compound & space group & method & mean force constant of Ru by PBEsol [N/m] \\
\hline
Ho₂RuGa & P4/mmm, tetragonal & PBEsol, harmonic & 97 \\